Calculated properties

CaSi(PO4)2 in #147; r2SCAN; mn* parallel to the (001) plane 0.53 m_e; c-axis electron effective mass 0.51 m_e
BaAg8Al4 in #139; r2SCAN (remark: metallic, and in good metals electrons carry most of the heat); B/G 3.58; longitudinal wave speed cL 3.86 km/s; vt 1.74 km/s; Debye-averaged speed of sound 1.96 km/s; Debye temperature 220 K; amorphous limit of the lattice thermal conductivity 0.58 W/m-K
Li4YNp3Se8 in #166; r2SCAN; hole effective mass in the ab plane 1.0 m_e; hole effective mass along c 14 m_e
Mg6IrIn2 in Immm; r2SCAN; mean Bader atomic volume of magnesium 8.2 Å^3; mean Bader atomic volume of iridium 51.2 Å^3; mean Bader atomic volume of indium 46.0 Å^3
Tl5Cd2Cl12 in #12; r²SCAN+rVV10; net μ_spin (SOC) 0.98 μB per formula unit
Cd3HgZn2Te6 in #156; PET-OMat-S (machine-learned potential); bulk modulus 36 GPa
ScInS3, La_{Sc} in a sheet, substituted fraction x = 1/4; HSE12s; theoretical largest eigenvalue gap in the neighborhood of the Fermi level 3.154 eV; theoretical ε(lowest unoccupied) − ε(highest occupied) 3.154 eV
ScCu2Ag in #225; r2SCAN; elastic tensor component C11 120 GPa; elastic tensor component C12 109 GPa; elastic tensor component C44 62.3 GPa
Sr4YTi3O12 in #229; r2SCAN; unscreened Drude plasma energy 1.48 eV; energy of the lowest plasmon mode 0.77 eV; width of the transparency window above the plasmon 2.73 eV; total solar absorptance of an opaque surface 86 %; VLT (10 nm film) 95 %; mean imaginary part of the interband dielectric function from 800 to 2500 nm 0.68
stannite Cu2CdGeS4(001) surface, a half-occupied layer of Cu termination above 2 S, from the bulk band edges; HSE06; E_vac − E_CBM 3.90 eV
Na3PaU2S6 in C2/m; r2SCAN; Pa–S nearest-neighbor distance 2.77 angstrom; U–S nearest-neighbor distance 2.81 angstrom; Na–S nearest-neighbor distance 2.89 angstrom
In3AlN4 in Cm, (010) surface, ending in In3AlN4 over In3AlN4; r2SCAN; outward shift δz of outer Al atoms with respect to mid-slab -0.44 angstrom
chalcopyrite MgGeP2; HSE06; theoretical largest eigenvalue gap in the neighborhood of the Fermi level 2.117 eV; theoretical ε(lowest unoccupied) − ε(highest occupied) 2.117 eV; vs observed: MgGeP2 (sphalerite, F-43m): band gap = 2.0 eV
Ag2AuZn6 in #12; r2SCAN; Fermi-level DOS projected onto Ag 4d orbitals (per eV per Ag atom) 0.033; Fermi-level DOS projected onto Au 5d orbitals (per eV per Au atom) 0.054; Fermi-level DOS projected onto Zn 3d orbitals (per eV per Zn atom) 0.005
La2H5 in I41/amd, electrons; r²SCAN + SOC (remark: The undoped crystal's own electrons and holes change the coefficient by 10 μV/K or more up to 10²¹ per cm³ at 300 K, up to 10²¹ at 600 K and up to 10²¹ at 900 K, and the second set's often at heavier doping and lower temperature too. Those values hang on the overlap, and on giving electrons and holes the same relaxation time. r2SCAN can close a real gap. HSE06 gives these bands no gap); (S²σ/τ)_max at T = 300 K 1.1 ×10¹⁰ W/(m K² s); (S²σ/τ)_max at T = 600 K 3.0 ×10¹⁰ W/(m K² s); (S²σ/τ)_max at T = 900 K 3.8 ×10¹⁰ W/(m K² s)
Zr2V3Co in #38; r2SCAN; magnetic moment per atom 0.04 μB/atom
MgGaRhO4 in Imma; r2SCAN; B/G 2.40; longitudinal wave speed cL 7.24 km/s; vt 3.75 km/s; Debye-averaged speed of sound 4.20 km/s; Debye temperature 572 K; amorphous limit of the lattice thermal conductivity 1.7 W/m-K
CaLaBiFeO6 in Pc; r²SCAN+U (remark: may be too low, without LO-TO splitting); upper limit of the phonon spectrum 581 1/cm
ScPd5Ag2 in #139; r2SCAN; L* (CIELAB colour) 80; CIE 1976 a* coordinate 2; CIELAB yellow-blue coordinate b* -1; C*ab 3
α-Ga2O3(0001) contacted by TiZn2; r²SCAN with HSE06 band edges (remark: this method failed its lab check); n-SBH 0.18 eV; p-SBH 4.44 eV
Ba4N2F in R-3m; r²SCAN+rVV10; R at λ = 450 nm 26 %; R at λ = 550 nm 25 %; R at λ = 633 nm 24 %; R at λ = 650 nm 23 %
Ti6MnSb2 in #189; r2SCAN; worst-axis resistivity scaling figure of merit ρ0 × λ 86.5 ×10⁻¹⁶ Ω m²
PdPtBi6 in #148; r²SCAN+rVV10; number of 4d electrons per palladium atom in filled states 9.3; band center ε_4d − EF of occupied Pd states -3.27 eV; number of 5d electrons per platinum atom in filled states 9.0; band center ε_5d − EF of occupied Pt states -3.51 eV; number of 6s electrons per bismuth atom in filled states 1.9; band center ε_6s − EF of occupied Bi states -10.87 eV
β-MgAgSb in #129; HSE06 + SOC; intrinsic σ/τ at 300 K 97 ×10¹⁸ per Ω m s; intrinsic σ/τ at 600 K 98 ×10¹⁸ per Ω m s; intrinsic σ/τ at 900 K 100 ×10¹⁸ per Ω m s
amorphous Si29Se71; r²SCAN+rVV10 (remark: a learned potential made the glass); ⟨Z*⟩ of Se -0.90 e; ⟨Z*⟩ of Si 2.21 e
Tl5AsSe in #11; r²SCAN+rVV10; electric field gradient (EFG) Vzz at arsenic nuclei -4.04 ×10²¹ V/m²; electric field gradient asymmetry η at the arsenic nucleus 0.39; magnitude of the As quadrupole coupling constant 30.4 MHz; highest ν_NQR(As) 15.6 MHz; electric field gradient (EFG) Vzz at selenium nuclei -3.55 ×10²¹ V/m²; electric field gradient asymmetry η at the selenium nucleus 0.80
YAl7N8 in #8, V_{N}, Wyckoff position 2a (0.7, 0, 0.01); r²SCAN with HSE06 band edges (remark: further charges may be stable); ZPL position for electron capture by a center of charge +2 3.03 eV; E_rel (e⁻ capture at q = +2) 0.96 eV; average vibrational quantum for electron capture by a centre of charge +2 57 meV; lower-bound estimate of the Huang–Rhys parameter S for electron trapping in charge state +2 16.8; configuration-coordinate crossing-point barrier for electron capture by the +2 charge state 1.12 eV; PL band maximum ħω_max for radiative capture of a CBM electron in charge state +2 2.08 eV
MoTe2 in #187; r²SCAN+rVV10; exfoliation energy 20.8 meV Å⁻²; exfoliation energy per atom 76 meV/atom; E_exf (lower-energy stacking) 22.5 meV Å⁻²; ionization potential of the 2D sheet 5.08 eV
monoclinic K2SnBr6; r²SCAN+rVV10; elastic tensor component C44 10.1 GPa; elastic tensor component C55 9.2 GPa; elastic tensor component C66 4.6 GPa; elastic tensor component C15 0.9 GPa; elastic tensor component C25 0.1 GPa; elastic tensor component C35 -1.2 GPa
AgSbSe in Pnma; MN15-L; E_onset (α = 10 μm⁻¹) 1.272 eV; reflectance (589 nm) 34.90 %; n(589 nm) 3.565; optical extinction coefficient at a wavelength of 589 nm 1.032; n(193 nm) 1.794; optical extinction coefficient at a wavelength of 193 nm 1.940
CrMnAs2 in #58; HSE06; theoretical band gap Eg 0.00 eV
Bi2SnSe4 in #166, conduction electrons; HSE06 + SOC; (S²σ/τ)_max at T = 300 K 1.6 ×10¹⁰ W/(m K² s); (S²σ/τ)_max at T = 600 K 4.5 ×10¹⁰ W/(m K² s); (S²σ/τ)_max at T = 900 K 12 ×10¹⁰ W/(m K² s)